Simulation summary

- Y$_2$Pd$_6$Si (R-3m): DFT-r2SCAN reflectance at a wavelength of 450 nm 52 %, reflectance at a wavelength of 550 nm 57 %, reflectance at a wavelength of 633 nm 54 %, reflectance at a wavelength of 650 nm 53 %
- hexagonal tungsten bronze-type aluminum fluoride: DFT-r2SCAN high-frequency dielectric constant ε$_∞$ (r2SCAN) 1.80
- CaLaAgTe3 (P21/m): DFT-HSE06 calculated smallest direct gap 1.41 eV, calculated band gap with SOC 1.01 eV, calculated minimum vertical band gap in the presence of SOC 1.26 eV
- C$_{11}$H$_{17}$NO$_2$ (P2$_1$): r2SCAN+rVV10 shifted to the HSE06 gap principal refractive index at 589 nm (20° from a) 1.62, index of refraction along b at a wavelength of 589 nm 1.70, refractive index at 25° from [001] at a wavelength of 589 nm 1.78
- NbCo2NiSi5 (P3m1), +0.5% uniaxial strain along [1-100]: GFN1-xTB (tight binding) volume 14.6 Å³ per atom
- Sc$_3$TiC$_2$Se$_2$ (P3m1): DFT-r2SCAN DOS at E$_F$ 0.35 per eV per atom
- AgCuInCl6 (C2): DFT-r2SCAN m$_e$* (4° from [101]) 1.4 m0, m$_e$* (2° from [10−1]) 4.5 m0, electron effective mass along the b axis 8.6 m0
- LaScHfO5 (Fddd): DFT-r2SCAN enthalpy of formation -3.80 eV per atom
- Zr3Ir2Cu (Cmmm): DFT-r2SCAN per-atom electron population of the occupied Zr(4d) states 3.0, centre of gravity of the occupied Zr 4d states with respect to the Fermi energy -2.95 eV, per-atom electron population of the occupied Ir(5d) states 8.0, centre of gravity of the occupied Ir 5d states with respect to the Fermi energy -3.48 eV, per-atom electron population of the occupied Cu(3d) states 9.7, centre of gravity of the occupied Cu 3d states with respect to the Fermi energy -3.34 eV
- Ba2CuAu4Ga3 (P-4m2): DFT-r2SCAN volume 22.5 Å³ per atom
- tin disulfide (Fd-3m), pressurized to 3 GPa: DFT-HSE06 volume 22.2 Å³ per atom
- MoPt$_5$ (Cmmm): DFT-r2SCAN stiffness coefficient c$_{44}$ 92.3 GPa, stiffness coefficient c$_{55}$ 134 GPa, stiffness coefficient c$_{66}$ 108 GPa
- TiRuGa (P-62m): DFT-PBEsol lowest optical phonon frequency at Γ (imaginary shown as negative) 104.6 cm^-1
- Sc$_4$RhPt$_3$ (P4/mmm): DFT-r2SCAN bulk modulus K 151 GPa
- B$_4$PAs$_2$Sb (R3m), (11-20) biaxial strain, ε = +0.5%: GFN1-xTB (tight binding) strain energy 0.757 meV per atom, average in-plane stress (tensile positive) 1.760 GPa
- SmNi₄Sn₂ (I4/mcm, no. 140): MACE-MPA-0 (machine-learned potential) shear modulus (VRH average) 29.59 GPa, isotropic Young's modulus in the Voigt–Reuss–Hill (VRH) scheme 81.79 GPa, elastic modulus C$_{11}$ 158.8 GPa, elastic modulus C$_{12}$ 91.02 GPa, elastic modulus C$_{13}$ 85.09 GPa, elastic modulus C$_{33}$ 206.4 GPa
- Sc$_2$CrCo$_3$ (R-3m): DFT (LDA) calculated band gap 0.00 eV
- BeIn2S4 (Fd-3m): r2SCAN+rVV10 shear modulus 42 GPa, Young's modulus 108 GPa
- CaP3 (C2/m): DFT-r2SCAN electron DOS effective mass 0.72 m0, effective density of states in the conduction band at 300 K 1.5e+19 per cm³, energy separation to the next conduction band 0.80 eV, hole effective mass m$_h$* 0.49 m0, density of states effective mass of holes 0.90 m0, effective valence band density of states (300 K) 2.1e+19 per cm³
- (Al$_2$O$_3$)$_{0.77}$(HfO$_2$)$_{0.23}$ glass: r2SCAN+rVV10 (remark: a learned potential made the glass) mass density (ρ) 4.233 g/cm3, Young's modulus 168.455 GPa, average coordination number of the cations 4.855, average bond length 1.863 Å, energy of formation -3.296 eV per atom
- Sr2PbF6 (Immm): DFT-HSE06 calculated band gap 6.35 eV
- Sc3CuAl (Cmcm): DFT-r2SCAN copper electric field gradient (V$_{zz}$) -0.38 ×10²¹ V/m², η$_Q$(Cu) 0.03, magnitude of the Cu quadrupole coupling constant 2.04 MHz, maximum copper nuclear quadrupole resonance (NQR) frequency 1.02 MHz, aluminum electric field gradient (V$_{zz}$) -0.09 ×10²¹ V/m², η$_Q$(Al) 0.87
- Zr$_5$Cr (P4/mmm): DFT-r2SCAN magnetic moment 0.45 μ_B/atom
- Ta$_3$Mn$_2$ (P4/mmm): DFT-r2SCAN real permittivity ε′ at 633 nm 11, optical dielectric constant (imaginary part, 633 nm) 31
- SrMgNi(PO$_4$)$_2$ (P-1): r2SCAN+U max. atomic-sphere spin moment m$_s$ 1.70 μB
- (100)-oriented Cu$_2$Nb$_8$O$_{21}$ surface (C2/m), terminated by Nb over 2 O: DFT-r2SCAN unoccupied surface-state position below the conduction band edge 0.24 eV, half the trace of the surface stress tensor (tensile positive) 3.0 N/m
- inverse spinel magnesium indium oxide (P4$_1$22): DFT-r2SCAN m$_e$* in the ab plane 0.26 m0, effective electron mass in the c direction 0.26 m0
- TmCl₂F (Immm, no. 71): r2SCAN+rVV10 (remark: 4f moments left out) magnetic moment 0.00 μ_B/atom
- Sr$_2$PaScSb$_4$ (P2/m): r2SCAN+rVV10 volume 31.9 Å³ per atom
- Ta$_2$V$_2$Cr$_7$FeMo$_4$ (I-42m): SevenNet-l3i5 (machine-learned potential) volume 13.7 Å³ per atom
- Fe$_3$Zn$_{10}$ (Fmm2): DFT-r2SCAN DOS at E$_F$ 0.32 per eV per atom
- RhAu$_8$ (I4/mmm): DFT-r2SCAN density of states at the Fermi energy including spin-orbit interaction 0.50 per eV per atom